TaVRe₂ (space group No. 225) | r2SCAN | conventional cell volume: 241.0 Å³ | number of formula units Z: 4
Cu₂Al (space group No. 189) | r2SCAN | unit cell volume: 112.4 Å³ | number of formula units Z: 3
alpha-NiS (space group P63/mmc) | PBE | volume of the conventional unit cell (4 atoms): 53.47 Å³
LuAuSi (space group No. 187) | r2SCAN | cell volume V (Z = 2): 113.9 Å³ | volume per atom: 18.99 Å³
BaPdP₂ (space group No. 63) | PBEsol | conventional cell volume: 325.1 Å³ | number of atoms in the cell: 16
VPt₄ (space group No. 87) | MEAM (force field) | volume of the conventional unit cell: 146.8 Å³ | number of formula units Z: 2
ReAlSn (space group No. 129) | PET-OMAD-S (machine-learned potential) | conventional cell volume (Z = 2): 98.92 Å³
Pd₆Ge₂Bi (space group No. 62) | r2SCAN+rVV10 | unit cell volume (36 atoms): 577.4 Å³
Na₂ZrSe₃ (space group No. 12) | PBEsol | conventional cell volume: 562.9 Å³ | number of formula units Z: 4
LiAl₂ (space group No. 225) | PET-OMAD-S (machine-learned potential) | unit cell volume: 206.8 Å³ | number of atoms in the cell: 12 | volume per atom: 17.24 Å³
Br (space group No. 12) | HSE06+D3(BJ) | volume of the unit cell (4 atoms): 135.2 Å³
GaAlAsSb (space group No. 25) | PET-OMAD-S (machine-learned potential) | unit cell volume: 103.0 Å³ | number of formula units Z: 1 | volume per atom: 25.75 Å³
La₃Y₃P₂As₄ (space group No. 5) | r2SCAN | conventional cell volume: 638.1 Å³ | number of formula units Z: 2 | volume per atom: 26.59 Å³
WMo₆ (space group No. 12) | EAM (force field) | unit-cell volume (14 atoms): 219.8 Å³
BaSrB₂O₅ (space group No. 125) | r2SCAN | conventional cell volume: 227.7 Å³ | number of formula units Z: 2
cubic perovskite PbSnO₃ (space group No. 221) | PBEsol | unit cell volume (5 atoms): 67.28 Å³ | volume per atom: 13.46 Å³